1. α-Co$_{2}$Si(100) deposited on tetragonal Zn$_{3}$P$_{2}$(001): r²SCAN+rVV10 shortest film–substrate distance 2.10 Å, interface dipole Δ 0.00 eV